Computed values

Within r²SCAN, Na6Fe(SO4)(OH)6 [R3] is found to have a unit cell volume (hexagonal axes, 72 atoms) of 1040 Å³.